| Crystal | Symmetry | Case | Theory | Remark | Result |
|---|---|---|---|---|---|
| Cmcm Pd3S(001) on C2/c LaNbO4(110) | - | - | r²SCAN+rVV10 | - | shortest interatomic distance across the interface 2.16 Å; potential step due to the interface dipole 1.65 eV |
| Rb2Np3HfO12 | R-3m | - | DFT (r2SCAN) | - | nearest-neighbour Np–O distance 1.98 Å; nearest-neighbour Hf–O distance 2.07 Å; nearest-neighbour Rb–O distance 3.36 Å |
| Mo3TlTe3 | P6_3/m | - | r²SCAN + spin-orbit coupling | The undoped crystal's own electrons and holes change the coefficient by 10 μV/K or more up to 10²⁰ per cm³ at 300 K, up to 10²⁰ at 600 K and up to 10²⁰ at 900 K, and the second set's often at heavier doping and lower temperature too. Those values, of which some even have their sign reversed, hang on the overlap, and on giving electrons and holes the same relaxation time. r2SCAN can close a real gap. HSE06 gives these bands no gap | thermoelectric power of the undoped crystal at 300 K 26 μV K⁻¹; thermoelectric power of the undoped crystal at 600 K 7 μV K⁻¹; thermoelectric power of the undoped crystal at 900 K -2 μV K⁻¹ |
| CuPd4La2Sb3 | P-4m2 | - | DFT (r2SCAN) | - | ⟨ε_2^inter⟩ (800–2500 nm) 30 |
| ZnSr2SbAs | P2_1/m | - | hybrid DFT (HSE06) | - | calculated minimum direct band gap 1.12 eV; bandgap calculated with spin–orbit coupling (SOC) 0.87 eV; calculated minimum vertical band gap in the presence of SOC 1.07 eV |
| Na2Ni(SeO4)2·2H2O | P-1 | - | r²SCAN+U | - | Ni quadrupolar coupling constant C_Q (absolute value) 17.5 MHz; highest Ni NQR frequency 8.82 MHz; V_zz(Se) -3.09 ×10²¹ V/m²; EFG asymmetry (Se) 0.22 |
| Y7Co5Ni12 | P-3m1 | double counting: fixed, bands: pbesol, kelvin: 600 | PBEsol+DMFT at 600 K with a fixed double counting | - | minimum of the magnetic-ion character at the VBM and at the CBM (DMFT, 0 if gapless or if the gap is set by a wide band) 0.00 % |
| GaCoF5 | C2/c | - | r²SCAN+U | elastically unstable | C11 190 GPa; C12 15.9 GPa; C13 66.2 GPa; C22 143 GPa; C23 52.9 GPa; C33 154 GPa |
| SrCuIn | C2/m | - | DFT (r2SCAN) | - | R at λ = 450 nm 52 %; R at λ = 550 nm 55 %; R at λ = 633 nm 66 %; R at λ = 650 nm 67 % |
| CsRb2PuI8 | P2/m | - | r²SCAN+U | - | total spin magnetic moment with spin-orbit coupling 0.01 μB per formula unit |
| zinc-blende ZnSe | F-43m | - | a thermal average over PBEsol's bands (fitted to HSE06's) | - | electron conductivity effective mass (HSE06) 0.143 m_e |
| CdBiF6 | P-31c | - | hybrid DFT (HSE06) | - | magnitude of the largest Bi magnetic moment within atomic spheres 0.15 Bohr magnetons; magnitude of the largest F magnetic moment within atomic spheres 0.11 Bohr magnetons |
| RbYO2 | R-3m | O vacancy | r²SCAN with HSE06 band edges | further charges may be stable | ZPL energy for hole capture by the +1 charge state 2.65 eV; mean phonon energy ħω for hole capture at q = +1 45 meV; emission peak energy for radiative hole capture in charge state +1 1.80 eV |
| Ir5VTi4 | Pmmm | - | DFT (r2SCAN) | - | N_3d(E_F) of Ti in states/(eV·Ti atom) 0.82; N_3d(E_F) of V in states/(eV·V atom) 0.62; N_5d(E_F) of Ir in states/(eV·Ir atom) 0.22 |
| VMgN2 | P2/c | - | DFT (r2SCAN) | - | formation energy per atom -1.2 eV atom⁻¹ |
| Pt4Ni4Fe3 | Immm | - | DFT (r2SCAN) | - | Fermi-level density of states g(E_F) in the presence of SOC 0.75 per eV per atom; cohesive energy E_c including the spin-orbit interaction 5.00 eV atom⁻¹ |
| ZnHgBe2Te4 | Pmm2 | - | DFT-PBEsol | - | lowest ω_opt(Γ) (< 0 if imaginary) 33.33 cm⁻¹; direction-averaged optical dielectric constant 9.444; direction-averaged n(0) 3.073 |
| Rh4YCa | F-43m | - | DFT (r2SCAN) | - | shear modulus of elasticity 61.8 GPa; Young's modulus (Y) 163 GPa; transverse contraction ratio 0.32; calculated density 8.52 g/cc; hydrostatic bulk modulus 153 GPa; Ranganathan–Ostoja-Starzewski anisotropy index 0.24 |
| NiSrF4 | - | slab cut parallel to the (010) plane, slab thickness of about 7 Å, indexed in the ordered cell, F atoms nearest the surface replaced with Br | DFT-PBEsol | - | highest spin magnetic moment among all atomic sites 1.590 Bohr magnetons |
| Al3AgY4 | P4/mmm | - | DFT (r2SCAN) | - | number of electrons in occupied 4d states per Y atom 2.2; normalized first moment of the occupied Y 4d projected density of states about E_F -2.05 eV; number of electrons in occupied 4d states per Ag atom 9.7; normalized first moment of the occupied Ag 4d projected density of states about E_F -5.14 eV; number of electrons in occupied 3p states per Al atom 2.2; normalized first moment of the occupied Al 3p projected density of states about E_F -2.19 eV |
| Mn2CoSiO4 | Cm | - | hybrid DFT (HSE06) | - | calculated minimum direct band gap 1.69 eV |
| PtPdNb | Cmcm | - | DFT (r2SCAN) | - | V_zz(Nb) 2.99 ×10²¹ V/m²; EFG asymmetry (Nb) 0.61; Nb quadrupolar coupling constant C_Q (absolute value) 23.2 MHz; highest Nb NQR frequency 3.74 MHz; V_zz(Pd) -4.56 ×10²¹ V/m²; EFG asymmetry (Pd) 0.93 |
| InNaRbI6 | P1 | - | r²SCAN+rVV10 | - | V_zz(Rb) 2.63 ×10²¹ V/m²; EFG asymmetry (Rb) 0.29; Rb quadrupolar coupling constant C_Q (absolute value) 8.49 MHz; highest Rb NQR frequency 4.30 MHz; V_zz(Na) -0.64 ×10²¹ V/m²; EFG asymmetry (Na) 0.40 |
| glassy B0.43Al0.32Si0.25O1.625 | - | - | r²SCAN with HSE06's shift | a learned potential made the glass | calculated Tauc gap 7.09 eV; index of refraction at 633 nm 1.503 |